Computed values

Q: What does r²SCAN give for germanium oxide (GeO$_{2}$) (I$\bar{4}$)?
A: The wavenumber of the lowest-lying optical phonon at the Brillouin zone centre (negative if imaginary) is 15.15 cm⁻¹.

Task: estimate the PET-MAD-S 1.6 (machine-learned potential) result for Ga$_{5}$PSb$_{4}$ (Imm2).
Answer: wavenumber of the lowest-lying optical phonon at the Brillouin zone centre (negative if imaginary) 52.94 cm⁻¹, mean phonon thermal conductivity κ$_{ph}$ at a temperature of 300 K 18.03 W m⁻¹ K⁻¹ and orientation-averaged phonon thermal conductivity at room temperature for isotopically pure material 18.32 W m⁻¹ K⁻¹

Task: estimate the GFN1-xTB (tight binding) result for cubic titanium(IV) sulfide (shear strain of +4.5% between the [110] and [001] directions).
Answer: wavenumber of the lowest-lying optical phonon at the Brillouin zone centre (negative if imaginary) -28.33 cm⁻¹

Q: What does r²SCAN give for Fe$_{3}$GaAl$_{2}$ (P4/mmm) (remark: doubtful: it relaxed to a cell whose proportions differ from the given one's by over 8%)?
A: The wavenumber of the lowest-lying optical phonon at the Brillouin zone centre (negative if imaginary) is 100.8 cm⁻¹.

Task: estimate the PBEsol result for D022 VPt3 (I4/mmm) (+3% biaxial strain in the (100) plane).
Answer: wavenumber of the lowest-lying optical phonon at the Brillouin zone centre (negative if imaginary) 100.8 cm⁻¹

Q: What does r²SCAN give for Ru$_{2}$WNbTa$_{2}$ (Cmmm) (uniaxial [001] strain of +3%)?
A: The wavenumber of the lowest-lying optical phonon at the Brillouin zone centre (negative if imaginary) is 98.17 cm⁻¹.

Q: What does HISS give for B$_{4}$P$_{2}$BiSb (P$\bar{4}$m2)?
A: The wavenumber of the lowest-lying optical phonon at the Brillouin zone centre (negative if imaginary) is 98.87 cm⁻¹.

Q: What does PBEsol give for Mg$_{3}$CdTeS$_{3}$ (R3m) (ε_[11$\bar{2}$0] = -1%, uniaxial)?
A: The wavenumber of the lowest-lying optical phonon at the Brillouin zone centre (negative if imaginary) is 59.23 cm⁻¹, the one-third of the trace of the high-frequency dielectric tensor is 5.113 and the n$_{∞}$ (orientational average) is 2.261.

Task: estimate the HSE06 result for ScZrSnC (P$\bar{3}$m1).
Answer: wavenumber of the lowest-lying optical phonon at the Brillouin zone centre (negative if imaginary) 65.11 cm⁻¹

Task: estimate the AM05 result for cubic zinc dioxide ((001) in-plane biaxial strain of +1%).
Answer: wavenumber of the lowest-lying optical phonon at the Brillouin zone centre (negative if imaginary) 112.9 cm⁻¹

Task: estimate the PBEsol result for PtAg$_{3}$ (Pm$\bar{3}$m) (uniaxial [001] strain of +2%, laterally clamped).
Answer: wavenumber of the lowest-lying optical phonon at the Brillouin zone centre (negative if imaginary) 110.5 cm⁻¹

Q: What does r²SCAN give for Cu$_{2}$InGaTe$_{4}$ (I$\bar{4}$) ((110) in-plane biaxial strain of +2.25%)?
A: The wavenumber of the lowest-lying optical phonon at the Brillouin zone centre (negative if imaginary) is 56.24 cm⁻¹.

Q: What does MACE-MPA-0 (machine-learned potential) give for Rb$_{2}$Li$_{2}$PbO$_{4}$ (C2/m)?
A: The wavenumber of the lowest-lying optical phonon at the Brillouin zone centre (negative if imaginary) is 51.44 cm⁻¹.

Q: What does r²SCAN give for BaSr$_{3}$S$_{4}$ (P4/mmm)?
A: The wavenumber of the lowest-lying optical phonon at the Brillouin zone centre (negative if imaginary) is 54.61 cm⁻¹.

Task: estimate the r²SCAN result for In$_{2}$PSb (R3m).
Answer: wavenumber of the lowest-lying optical phonon at the Brillouin zone centre (negative if imaginary) 29.94 cm⁻¹

Q: What does LDA give for antimony selenide bromide (SbSeBr) (P2$_{1}$/m)?
A: The wavenumber of the lowest-lying optical phonon at the Brillouin zone centre (negative if imaginary) is 51.49 cm⁻¹.

Q: What does PET-OMat-S (machine-learned potential) give for La$_{2}$Mn$_{2}$O$_{3}$Se$_{2}$ (I4/mmm)?
A: The wavenumber of the lowest-lying optical phonon at the Brillouin zone centre (negative if imaginary) is 20.07 cm⁻¹.

Q: What does PET-OMat-S (machine-learned potential) give for VWIrNi (Pmmm)?
A: The wavenumber of the lowest-lying optical phonon at the Brillouin zone centre (negative if imaginary) is 121.4 cm⁻¹.

Q: What does HSE06+D3(BJ) give for WSnS$_{4}$ (P$\bar{6}$m2)?
A: The wavenumber of the lowest-lying optical phonon at the Brillouin zone centre (negative if imaginary) is 29.39 cm⁻¹.

Q: What does PBEsol give for HgZn$_{3}$Se$_{2}$Te$_{2}$ (P3m1)?
A: The wavenumber of the lowest-lying optical phonon at the Brillouin zone centre (negative if imaginary) is 21.02 cm⁻¹.

Q: What does HSE06 give for Hf$_{2}$MnRh (P4/mmm)?
A: The wavenumber of the lowest-lying optical phonon at the Brillouin zone centre (negative if imaginary) is 87.61 cm⁻¹.

Task: estimate the AM05 result for RuRhGaGe (F-43m).
Answer: wavenumber of the lowest-lying optical phonon at the Brillouin zone centre (negative if imaginary) 180.8 cm⁻¹

Q: What does PBEsol give for Mg2CdZn3Te6 (P3m1)?
A: The wavenumber of the lowest-lying optical phonon at the Brillouin zone centre (negative if imaginary) is 20.58 cm⁻¹.

Task: estimate the PET-OMat-S (machine-learned potential) result for Co$_{2}$AlGe$_{2}$ (P$\bar{3}$m1) ((0001) in-plane biaxial strain of +2%).
Answer: wavenumber of the lowest-lying optical phonon at the Brillouin zone centre (negative if imaginary) 127.9 cm⁻¹

Q: What does HSE06 give for Sc4LiAg3 (P4/mmm)?
A: The wavenumber of the lowest-lying optical phonon at the Brillouin zone centre (negative if imaginary) is 60.90 cm⁻¹.

Task: estimate the rev-vdW-DF2 result for Y$_{2}$S$_{2}$Se (R$\bar{3}$m).
Answer: wavenumber of the lowest-lying optical phonon at the Brillouin zone centre (negative if imaginary) 65.40 cm⁻¹

Q: What does r²SCAN give for cubic BaFeO$_{3}$ ((111) in-plane biaxial strain of +1.2%)?
A: The wavenumber of the lowest-lying optical phonon at the Brillouin zone centre (negative if imaginary) is -108.0 cm⁻¹.

Task: estimate the SevenNet-0 (machine-learned potential) result for Cs$_{2}$HgSe (Fm$\bar{3}$m).
Answer: wavenumber of the lowest-lying optical phonon at the Brillouin zone centre (negative if imaginary) 33.84 cm⁻¹

Q: What does PBEsol give for K$_{3}$BiSe$_{4}$ (C2/m) (at the lattice parameters of Ag$_{3}$BiSe$_{4}$)?
A: The wavenumber of the lowest-lying optical phonon at the Brillouin zone centre (negative if imaginary) is -77.31 cm⁻¹.

Q: What does r²SCAN give for Ga$_{5}$PAs$_{4}$ (I$\bar{4}$m2) ((001) in-plane biaxial strain of -0.8%)?
A: The wavenumber of the lowest-lying optical phonon at the Brillouin zone centre (negative if imaginary) is 64.63 cm⁻¹.

Task: estimate the PBEsol result for LaYMo$_{2}$N$_{6}$ (Amm2).
Answer: wavenumber of the lowest-lying optical phonon at the Brillouin zone centre (negative if imaginary) 83.96 cm⁻¹

Q: What does r²SCAN give for NaAg3TiSe4 (P-43m)?
A: The wavenumber of the lowest-lying optical phonon at the Brillouin zone centre (negative if imaginary) is 29.53 cm⁻¹, the one-third of the trace of the high-frequency dielectric tensor is 5.521, the n$_{∞}$ (orientational average) is 2.350 and the birefringence Δn (n$_{e}$ − n$_{o}$) is 0.000.